Simulation summary

Within DFT-r2SCAN, LuNiBC (P4/nmm, No. 129) is found to have a states at the Fermi level of 0.16 per eV per atom. HfZrNi4Al2 (P-6m2) was studied in DFT-r2SCAN, where its states at the Fermi level equals 0.67 per eV per atom. Within DFT-r2SCAN, YSc2Pd4Al (R-3m, No. 166) is found to have a states at the Fermi level of 0.56 per eV per atom. Cs2CePa2Se6 (C2/m, No. 12) was studied in r2SCAN+rVV10, where its states at the Fermi level equals 0.38 per eV per atom. Within DFT-r2SCAN, Ca3Pd4Sn4 (I-43m) is found to have a states at the Fermi level of 0.51 per eV per atom. Within DFT-r2SCAN, ordered YGa0.2Al0.8 (P4/mmm, No. 123) is found to have a states at the Fermi level of 0.34 per eV per atom. BaZn4Ge3 (P4/mmm, No. 123) was studied in DFT-r2SCAN, where its states at the Fermi level equals 0.22 per eV per atom.